Computed values

Q: What does WC give for GaCoF₆ [R3̄, #148]?
A: The spin polarization near EF is -99.99 % and the largest local spin magnetic moment μ_spin is 3.075 μB.